DFT results

Calculations on BeGa23Nb5PO48 (Cm) with r²SCAN yield a cell volume V (156 atoms) of 1741 Å³.
Calculations on orthorhombic BeP₂O₆ (No. 41) with r²SCAN+rVV10 yield a unit cell volume (72 atoms) of 1085 Å³.
With PBEsol, we obtain for monoclinic PrVOSe₂ (No. 12) a volume of the unit cell (Z = 4) of 355.1 Å³ and a volume per atom of 17.76 Å³.
With PBE, we obtain for trigonal V₂TiC₃ (No. 164) a unit-cell volume (6 atoms) of 56.43 Å³ and a volume per atom of 9.404 Å³.
With r²SCAN+D3(BJ), we obtain for monoclinic In₂Si₂O₇ (No. 14) a cell volume V of 259.2 Å³, a number of atoms in the cell of 22 and a volume per atom of 11.78 Å³.
Calculations on monoclinic FeCo₅ (No. 10) with EAM (force field) yield a unit-cell volume of 67.22 Å³ and a number of formula units Z of 1.
With PBEsol, we obtain for TaGeSb (P4/nmm) a cell volume of 112.2 Å³ and a number of formula units Z of 2.
Calculations on trigonal Ga₂NP (No. 156) with PBEsol yield a unit cell volume (Z = 1) of 62.13 Å³.